DFT results

Task: estimate the r2SCAN+U result for cubic VMnCs₂I₆ (No. 225).
Answer: magnetic moment 8.0 μB per formula unit

Q: What does r2SCAN give for tetragonal Ta₄Ba₃O₁₂ (No. 123)?
A: The total spin moment per formula unit is 0.00 μB.

Q: What does r2SCAN+rVV10 give for olivine lithium nickel phosphate (remark: in its own antiferromagnetic order)?
A: The magnetic moment is 0.00 μB per formula unit.

Task: estimate the r2SCAN result for hexagonal FeMnAs (No. 189) (remark: other calculations of this phase find no net moment).
Answer: magnetic moment 4.80 μB/formula unit

Q: What does r2SCANh give for orthorhombic KNOF₂ (No. 62)?
A: The magnetic moment per formula unit is 0.00 μB.

Task: estimate the r2SCAN result for trigonal ZrMgS₂ (No. 156).
Answer: net magnetic moment 0.00 μB/formula unit

Task: estimate the HSE06 result for monoclinic V₂Sc₂As₃PO₁₆ (No. 8) (remark: another spin order may be lower).
Answer: total magnetic moment per formula unit 4.00 μB

Task: estimate the r2SCAN result for Ca6Rh2Sn (Immm).
Answer: net moment per formula unit 1.29 μB

Task: estimate the rev-vdW-DF2 result for UNi5Si3 (P4/mmm).
Answer: total magnetic moment per formula unit 0.00 μB

Q: What does r2SCAN give for Ta4AlC3 (P63/mmc)?
A: The total magnetic moment per formula unit is 0.00 μB.

Q: What does r2SCAN+U give for Pb3Fe4O9 (R-3)?
A: The net moment per formula unit is 2.50 μB.

Task: estimate the r2SCAN result for RbScOsO6 (P312).
Answer: total spin moment 0.00 μB per formula unit

Task: estimate the r2SCAN result for hexagonal Cr₆Cu₃KO₁₂ (No. 189) (remark: the magnetic order is undecided).
Answer: magnetic moment 16.00 μB/formula unit

Task: estimate the r2SCAN+rVV10 result for tetragonal AgCaTlTe₂ (No. 119).
Answer: magnetic moment 0.00 μB/formula unit

Task: estimate the r2SCAN+rVV10 result for hexagonal Sc₃Si₅ (No. 189).
Answer: total spin moment 0.00 μB per formula unit

Task: estimate the r2SCAN result for cubic RhGdNaH₆ (No. 216).
Answer: magnetic moment per formula unit 0.00 μB